Computed values

| Compound | Symmetry | Theory | Result | measured |
|---|---|---|---|---|
| Nb3InN | Cmcm | r²SCAN | shear modulus 48 GPa; Young's modulus 132 GPa | - |
| CuRhCoTi | #47 | r²SCAN | shear modulus 97.0 GPa; Young's modulus 249 GPa; Poisson ratio 0.28; density 8.93 g/cm³; hydrostatic bulk modulus 192 GPa; universal anisotropy index 0.99 | - |
| GaAgGeS4 | #82 | r²SCAN | shear modulus 19 GPa; Young's modulus 49 GPa | - |
| Mg2HfTiN4 | P2/m | r2SCAN+rVV10 | shear modulus 159 GPa; Young's modulus 381 GPa | - |
| Cs4H5Se3O16As | #4 | r²SCAN | shear modulus 7.1 GPa; Young's modulus 18.9 GPa; Poisson ratio 0.33; density 3.73 g/cm³; hydrostatic bulk modulus 18.4 GPa; universal anisotropy index 0.74 | density 3.782 g/cm³ (directly measured) |
| Au2Ir4B3 | #38 | r²SCAN | shear modulus 61.4 GPa; Young's modulus 170 GPa; Poisson ratio 0.39; density 17.5 g/cm³; hydrostatic bulk modulus 245 GPa; universal anisotropy index 3.8 | - |
| SnGe | F-43m | r²SCAN | shear modulus 36 GPa; Young's modulus 88 GPa | - |
| NiFeZr2Sb2 | #160 | r²SCAN | shear modulus 81.1 GPa; Young's modulus 204 GPa; Poisson ratio 0.26; density 7.93 g/cm³; hydrostatic bulk modulus 139 GPa; universal anisotropy index 0.16 | - |
| Sc7Ge2Te2 | #44 | GGA-PBEsol | shear modulus 42 GPa; Young's modulus 108 GPa | - |
| HfOSe | #198 | r²SCAN | shear modulus 61 GPa; Young's modulus 161 GPa | - |
| CaLa2S4 | I-42d | r2SCAN+rVV10 | shear modulus 38 GPa; Young's modulus 98 GPa | CaLa2S4 (I-43d): Young's modulus 95 GPa |
| CoMgSb | #166 | r²SCAN | shear modulus 56.6 GPa; Young's modulus 137 GPa; Poisson ratio 0.21; density 6.30 g/cm³; hydrostatic bulk modulus 77.8 GPa; universal anisotropy index 0.21 | - |
| Heusler InNi2Sc | - | r²SCAN | shear modulus 59.4 GPa; Young's modulus 155 GPa; Poisson ratio 0.31; density 7.65 g/cm³; hydrostatic bulk modulus 133 GPa; universal anisotropy index 0.73 | - |
| HfYN2Cl | #156 | r²SCAN | shear modulus 20 GPa; Young's modulus 54 GPa | - |
| TiNbPdCu | P4mm | r²SCAN | shear modulus 58.9 GPa; Young's modulus 159 GPa; Poisson ratio 0.35; density 8.44 g/cm³; hydrostatic bulk modulus 175 GPa; universal anisotropy index 1.7 | - |
| In2Y | #65 | r²SCAN | shear modulus 39.1 GPa; Young's modulus 96.4 GPa; Poisson ratio 0.23; density 6.95 g/cm³; hydrostatic bulk modulus 60.1 GPa; universal anisotropy index 0.17 | - |